Computed values

compound  space group  method  result
TiNBr  R-3m  MACE-MPA-0+D3(BJ) (machine-learned potential)  cell volume V (hexagonal axes, 18 atoms) 303.0 Å³
MnFe2Co  I4/mmm  MACE-MPA-0 (machine-learned potential)  cell volume V (Z = 2) 88.68 Å³
CdI2-type vanadium(II) iodide  -  r2SCAN+U+rVV10  cell volume V (3 atoms) 97.74 Å³; volume per atom 32.58 Å³
SrZnF5  C2/c  PET-MAD-S 1.6 (machine-learned potential)  cell volume V 440.6 Å³; number of atoms in the cell 28
GeBiSbTe4  P21/m  rev-vdW-DF2  cell volume V 446.2 Å³; number of atoms in the cell 14; volume per atom 31.87 Å³
Pb5Si4C3  Pm  PET-OMat-S (machine-learned potential)  cell volume V 289.3 Å³; number of formula units Z 1
Au2RuSe3  P-1  r2SCAN+rVV10  cell volume V 939.4 Å³; number of formula units Z 8
LuGaO3  C2/m  DFT (PBEsol)  cell volume V (Z = 4) 240.0 Å³
Pd6AgGa2  Fmmm  DFT (PBEsol)  cell volume V (36 atoms) 525.9 Å³
Pb2TiSnO6  Pmm2  DFT (PBEsol)  cell volume V 131.5 Å³; number of atoms in the cell 10; volume per atom 13.15 Å³
RbAgH2  Immm  r2SCAN meta-GGA  cell volume V 328.0 Å³; number of atoms in the cell 16
BaAg  Pnma  r2SCAN meta-GGA  cell volume V 288.4 Å³; number of atoms in the cell 8